Calculated properties

monoclinic Ti3Pd4Sb4 in Pm; DFT-r2SCAN; electrons per atom (filled shells, Sb 5p) 3.6; band centre from the Fermi level (filled shells, Sb 5p) -3.65 eV
ZrPt in Pm-3m; DFT-r2SCAN; electrons per atom (filled shells, Zr 4d) 2.9; band centre from the Fermi level (filled shells, Zr 4d) -3.06 eV; electrons per atom (filled shells, Pt 5d) 8.9; band centre from the Fermi level (filled shells, Pt 5d) -4.01 eV
triclinic Fe15O16 in P1; r2SCAN+U; electrons per atom (filled shells, Fe 3d) 6.1; band centre from the valence band top (filled shells, Fe 3d) -4.10 eV; electrons per atom (filled shells, O 2p) 5.2; band centre from the valence band top (filled shells, O 2p) -4.42 eV
tetragonal V5B2Sb in I4/mcm; DFT-r2SCAN; electrons per atom (filled shells, V 3d) 4.0; band centre from the Fermi level (filled shells, V 3d) -2.05 eV; electrons per atom (filled shells, B 2p) 2.7; band centre from the Fermi level (filled shells, B 2p) -3.70 eV; electrons per atom (filled shells, Sb 5s) 1.4; band centre from the Fermi level (filled shells, Sb 5s) -11.12 eV
hexagonal BaGeO3 (barium germanate) in P-62m; DFT-r2SCAN; electrons per atom (filled shells, Ba 5p) 5.9; band centre from the valence band top (filled shells, Ba 5p) -10.27 eV; electrons per atom (filled shells, Ge 4s) 0.6; band centre from the valence band top (filled shells, Ge 4s) -6.53 eV; electrons per atom (filled shells, Ge 4p) 1.0; band centre from the valence band top (filled shells, Ge 4p) -3.38 eV
orthorhombic CeRhSb in Pnma; DFT-r2SCAN; electrons per atom (filled shells, Ce 5d) 2.2; band centre from the Fermi level (filled shells, Ce 5d) -2.40 eV; electrons per atom (filled shells, Ce 4f) 1.2; band centre from the Fermi level (filled shells, Ce 4f) -0.35 eV; electrons per atom (filled shells, Rh 4d) 8.4; band centre from the Fermi level (filled shells, Rh 4d) -2.22 eV
rhombohedral YScN2 in R-3m; DFT-r2SCAN; electrons per atom (filled shells, Y 4d) 1.5; band centre from the valence band top (filled shells, Y 4d) -2.36 eV; electrons per atom (filled shells, Sc 3d) 1.3; band centre from the valence band top (filled shells, Sc 3d) -2.16 eV; electrons per atom (filled shells, N 2p) 4.2; band centre from the valence band top (filled shells, N 2p) -2.13 eV
orthorhombic MoPt2Ge3 in Pmc21; DFT-r2SCAN; electrons per atom (filled shells, Mo 4d) 5.5; band centre from the Fermi level (filled shells, Mo 4d) -2.77 eV; electrons per atom (filled shells, Pt 5d) 8.9; band centre from the Fermi level (filled shells, Pt 5d) -4.20 eV; electrons per atom (filled shells, Ge 4s) 1.4; band centre from the Fermi level (filled shells, Ge 4s) -9.49 eV
CaRh2GaSi in P4/nmm; DFT-r2SCAN; electrons per atom (filled shells, Rh 4d) 8.5; band centre from the Fermi level (filled shells, Rh 4d) -2.98 eV; electrons per atom (filled shells, Ga 4s) 1.2; band centre from the Fermi level (filled shells, Ga 4s) -6.88 eV; electrons per atom (filled shells, Ga 4p) 2.2; band centre from the Fermi level (filled shells, Ga 4p) -3.44 eV
La6Pt2N in P21/c; DFT-r2SCAN; electrons per atom (filled shells, La 5d) 2.0; band centre from the Fermi level (filled shells, La 5d) -1.77 eV; electrons per atom (filled shells, La 4f) 0.2; band centre from the Fermi level (filled shells, La 4f) -2.04 eV; electrons per atom (filled shells, Pt 5d) 8.8; band centre from the Fermi level (filled shells, Pt 5d) -3.56 eV
orthorhombic Sr2Ca6Mn7FeO24 in Amm2; r2SCAN+U; electrons per atom (filled shells, Mn 3d) 4.8; band centre from the Fermi level (filled shells, Mn 3d) -4.39 eV; electrons per atom (filled shells, Fe 3d) 5.6; band centre from the Fermi level (filled shells, Fe 3d) -5.79 eV; electrons per atom (filled shells, O 2p) 5.1; band centre from the Fermi level (filled shells, O 2p) -2.69 eV
cubic La4IrAl in F-43m; DFT-r2SCAN; electrons per atom (filled shells, Al 3p) 2.1; band centre from the Fermi level (filled shells, Al 3p) -1.95 eV
orthorhombic LaIrSn2 in Immm; DFT-r2SCAN; electrons per atom (filled shells, La 5d) 2.2; band centre from the Fermi level (filled shells, La 5d) -2.37 eV; electrons per atom (filled shells, La 4f) 0.2; band centre from the Fermi level (filled shells, La 4f) -1.61 eV; electrons per atom (filled shells, Ir 5d) 8.2; band centre from the Fermi level (filled shells, Ir 5d) -2.50 eV
hexagonal Sm2Co7B3 in P6/mmm; DFT-r2SCAN; electrons per atom (filled shells, Sm 5d) 2.4; band centre from the Fermi level (filled shells, Sm 5d) -2.89 eV; electrons per atom (filled shells, Co 3d) 7.8; band centre from the Fermi level (filled shells, Co 3d) -2.35 eV; electrons per atom (filled shells, B 2p) 2.6; band centre from the Fermi level (filled shells, B 2p) -3.93 eV
monoclinic Y2IrGeSi in C2/m; DFT-r2SCAN; electrons per atom (filled shells, Ge 4p) 3.0; band centre from the Fermi level (filled shells, Ge 4p) -2.73 eV; electrons per atom (filled shells, Si 3p) 2.8; band centre from the Fermi level (filled shells, Si 3p) -3.90 eV
hexagonal Ta3V2Ge3 in P63/mcm; DFT-r2SCAN; electrons per atom (filled shells, Ta 5d) 4.1; band centre from the Fermi level (filled shells, Ta 5d) -2.49 eV; electrons per atom (filled shells, V 3d) 4.0; band centre from the Fermi level (filled shells, V 3d) -2.01 eV; electrons per atom (filled shells, Ge 4s) 1.3; band centre from the Fermi level (filled shells, Ge 4s) -9.89 eV
orthorhombic Ba3MgGa in Cmcm; r2SCAN+rVV10; electrons per atom (filled shells, Ba 5p) 6.0; band centre from the Fermi level (filled shells, Ba 5p) -14.24 eV; electrons per atom (filled shells, Ga 4s) 1.7; band centre from the Fermi level (filled shells, Ga 4s) -5.44 eV; electrons per atom (filled shells, Ga 4p) 3.3; band centre from the Fermi level (filled shells, Ga 4p) -0.83 eV
tetragonal Ca2Pt4SnSb3 in P-4m2; DFT-r2SCAN; electrons per atom (filled shells, Pt 5d) 9.2; band centre from the Fermi level (filled shells, Pt 5d) -3.67 eV; electrons per atom (filled shells, Sn 5s) 1.5; band centre from the Fermi level (filled shells, Sn 5s) -7.70 eV; electrons per atom (filled shells, Sn 5p) 2.9; band centre from the Fermi level (filled shells, Sn 5p) -3.69 eV
hexagonal YFe4B in P6/mmm; DFT-r2SCAN; electrons per atom (filled shells, Y 4d) 2.3; band centre from the Fermi level (filled shells, Y 4d) -2.54 eV; electrons per atom (filled shells, Fe 3d) 6.7; band centre from the Fermi level (filled shells, Fe 3d) -2.56 eV; electrons per atom (filled shells, B 2p) 2.8; band centre from the Fermi level (filled shells, B 2p) -3.84 eV
tetragonal Ba2SbAs2 in P4/mbm; r2SCAN+rVV10; electrons per atom (filled shells, As 4s) 1.8; band centre from the Fermi level (filled shells, As 4s) -10.60 eV; electrons per atom (filled shells, As 4p) 4.1; band centre from the Fermi level (filled shells, As 4p) -2.78 eV
orthorhombic TaV2Pt in Ama2; DFT-r2SCAN; electrons per atom (filled shells, Ta 5d) 4.1; band centre from the Fermi level (filled shells, Ta 5d) -2.68 eV; electrons per atom (filled shells, V 3d) 3.9; band centre from the Fermi level (filled shells, V 3d) -1.72 eV; electrons per atom (filled shells, Pt 5d) 8.7; band centre from the Fermi level (filled shells, Pt 5d) -4.72 eV
tetragonal Sr2HfPd3Sb4 in P-4m2; DFT-r2SCAN; electrons per atom (filled shells, Hf 5d) 3.1; band centre from the Fermi level (filled shells, Hf 5d) -2.55 eV; electrons per atom (filled shells, Pd 4d) 9.4; band centre from the Fermi level (filled shells, Pd 4d) -3.38 eV; electrons per atom (filled shells, Sb 5s) 1.6; band centre from the Fermi level (filled shells, Sb 5s) -9.98 eV
trigonal CdMnTeO6 in P-31c; r2SCAN+U; electrons per atom (filled shells, Cd 4d) 9.9; band centre from the valence band top (filled shells, Cd 4d) -5.88 eV; electrons per atom (filled shells, Mn 3d) 4.8; band centre from the valence band top (filled shells, Mn 3d) -3.63 eV; electrons per atom (filled shells, Te 5s) 0.7; band centre from the valence band top (filled shells, Te 5s) -9.35 eV
hexagonal KGe2V3O9 in P63/mmc; r2SCAN+U; electrons per atom (filled shells, V 3d) 3.1; band centre from the valence band top (filled shells, V 3d) -2.46 eV; electrons per atom (filled shells, O 2p) 5.0; band centre from the valence band top (filled shells, O 2p) -4.58 eV
trigonal Sr3MnTi2O9 in P-3m1; r2SCAN+U; electrons per atom (filled shells, Mn 3d) 4.8; band centre from the valence band top (filled shells, Mn 3d) -4.10 eV; electrons per atom (filled shells, Ti 3d) 2.0; band centre from the valence band top (filled shells, Ti 3d) -3.43 eV; electrons per atom (filled shells, O 2p) 5.1; band centre from the valence band top (filled shells, O 2p) -2.36 eV
rhombohedral Ag2BiTeO6 in R-3; DFT-r2SCAN; electrons per atom (filled shells, Te 5s) 0.7; band centre from the Fermi level (filled shells, Te 5s) -10.11 eV; electrons per atom (filled shells, Te 5p) 1.3; band centre from the Fermi level (filled shells, Te 5p) -5.98 eV; electrons per atom (filled shells, O 2p) 5.0; band centre from the Fermi level (filled shells, O 2p) -3.15 eV
Ca2La4Bi3N2 in I4/mmm; r2SCAN+rVV10; electrons per atom (filled shells, Bi 6p) 4.1; band centre from the Fermi level (filled shells, Bi 6p) -2.12 eV; electrons per atom (filled shells, N 2p) 4.1; band centre from the Fermi level (filled shells, N 2p) -2.69 eV
LiZnNiF6 in P42nm; r2SCAN+U; electrons per atom (filled shells, Zn 3d) 9.9; band centre from the valence band top (filled shells, Zn 3d) -3.24 eV; electrons per atom (filled shells, Ni 3d) 7.9; band centre from the valence band top (filled shells, Ni 3d) -3.27 eV; electrons per atom (filled shells, F 2p) 5.7; band centre from the valence band top (filled shells, F 2p) -2.92 eV
La2RhPdGe4 in Amm2; DFT-r2SCAN; electrons per atom (filled shells, Pd 4d) 9.2; band centre from the Fermi level (filled shells, Pd 4d) -3.88 eV; electrons per atom (filled shells, Ge 4s) 1.4; band centre from the Fermi level (filled shells, Ge 4s) -8.78 eV; electrons per atom (filled shells, Ge 4p) 2.7; band centre from the Fermi level (filled shells, Ge 4p) -2.98 eV
Rb3CeAc2S6 in C2/m; r2SCAN+rVV10; electrons per atom (filled shells, Rb 4p) 6.0; band centre from the valence band top (filled shells, Rb 4p) -11.67 eV; electrons per atom (filled shells, Ce 5d) 1.7; electrons per atom (filled shells, Ce 4f) 1.2; band centre from the valence band top (filled shells, Ce 4f) -0.27 eV; electrons per atom (filled shells, Ac 6d) 1.7
orthorhombic Sc2CuB6 in Pbam; DFT-r2SCAN; electrons per atom (filled shells, Sc 3d) 1.8; band centre from the Fermi level (filled shells, Sc 3d) -3.13 eV; electrons per atom (filled shells, Cu 3d) 9.5; band centre from the Fermi level (filled shells, Cu 3d) -3.94 eV; electrons per atom (filled shells, B 2p) 2.6; band centre from the Fermi level (filled shells, B 2p) -4.26 eV
tetragonal Y5In2As in I4/mcm; DFT-r2SCAN; electrons per atom (filled shells, As 4s) 1.6; band centre from the Fermi level (filled shells, As 4s) -11.07 eV; electrons per atom (filled shells, As 4p) 3.9; band centre from the Fermi level (filled shells, As 4p) -3.13 eV